DFT results

We ran PBEsol on HSE06 bands+SOC on p-type carriers in ordered ZnTe0.75Se0.25 in P-43m and found that its drift mobility at room temperature is 140 cm²/(V s), its weighted mobility μ_w at room temperature is 94 cm²/(V s), its diffusion constant at room temperature is 3.6 cm²/s, its carrier momentum relaxation time τ_m at room temperature is 41 fs, its percentage of resistivity due to acoustic-phonon scattering, rounded to the nearest 5 percent is 10 and its conductivity effective mass at room temperature is 0.51 m_0.